First-principles data

Crystal, Space group, Method, Remark, Result
Zr8WMo15O64, "Cm, No. 8", rev-vdW-DF2, -, unit-cell volume 2784 Å³; number of atoms in the cell 176; volume per atom 15.82 Å³
rock salt LuSe, -, DFT (PBEsol), -, unit cell volume 170.9 Å³; number of atoms in the cell 8; volume per atom 21.36 Å³
Cs4AuSbCl10, "P4/mmm, No. 123", r²SCAN+rVV10, -, conventional cell volume (16 atoms) 530.6 Å³; volume per atom 33.16 Å³
Tl2Ti2O7, "Fd-3m, No. 227", r²SCAN+U+rVV10, -, cell volume (88 atoms) 1035 Å³
Sb2Se3, "Pnma, No. 62", PET-OMat-S+D3(BJ) (machine-learned potential), -, volume of the unit cell 528.1 Å³; number of formula units Z 4
Mg4InGa15, "P4/mmm, No. 123", DFT (r2SCAN), -, cell volume 365.6 Å³; number of atoms in the cell 20
SnS2, "Fd-3m, No. 227", DFT (PBE), -, unit cell volume (48 atoms) 1175 Å³; volume per atom 24.47 Å³
Sr2RhPt3Si4, "P-4m2, No. 115", r²SCAN+rVV10, -, unit-cell volume (10 atoms) 178.3 Å³; volume per atom 17.83 Å³
MgSnSe2, "P4mm, No. 99", DFT (LDA), -, cell volume V (4 atoms) 101.4 Å³
Ca3Ag2Ge2, "Pbcm, No. 57", DFT (r2SCAN), -, cell volume V 657.2 Å³; number of formula units Z 4
K2O, "P-3m1, No. 164", DFT (PBEsol), doubtful, unit cell volume (Z = 1) 89.59 Å³
BaTiO3, "I4/m, No. 87", DFT (r2SCAN), -, unit-cell volume (40 atoms) 610.6 Å³; volume per atom 15.27 Å³
antifluorite Mg2Pb, -, DFT (r2SCAN), -, volume of the unit cell 317.6 Å³; number of atoms in the cell 12
BaSrSc6Ti2Os6Sb2, "P4mm, No. 99", DFT (r2SCAN), -, cell volume V 381.2 Å³; number of atoms in the cell 18; volume per atom 21.18 Å³
Ni3Pd5Ag, "I4mm, No. 107", DFT (r2SCAN), -, conventional cell volume (Z = 2) 249.3 Å³
PrPd2Al, "Pnma, No. 62", DFT (r2SCAN), -, volume of the unit cell 313.6 Å³; number of atoms in the cell 16; volume per atom 19.60 Å³
CsSnON, "Pbca, No. 61", DFT (r2SCAN), -, unit cell volume (Z = 16) 1347 Å³
Cd2Zn3Te5, I-4m2, r²SCAN+rVV10, -, volume of the unit cell 612.1 Å³; number of formula units Z 2
CdZn4O5, I-4m2, DFT (PBEsol), -, unit cell volume (20 atoms) 252.6 Å³
CaMg4La5, "P4/mmm, No. 123", DFT (r2SCAN), -, volume of the unit cell (Z = 1) 333.6 Å³; volume per atom 33.36 Å³
Pd7In, I4/mmm, GFN1-xTB (tight binding), -, unit cell volume (16 atoms) 254.4 Å³; volume per atom 15.90 Å³
Rb4AgU3S8, R-3m, r²SCAN+rVV10, -, "conventional cell volume (hexagonal axes, Z = 3) 1317 Å³"
Zr5Sb3O, "P63/mcm, No. 193", DFT (r2SCAN), -, conventional cell volume 353.2 Å³; number of formula units Z 2
ZrAgGa, "P63/mmc, No. 194", OFR2, -, cell volume V 107.1 Å³; number of atoms in the cell 6; volume per atom 17.84 Å³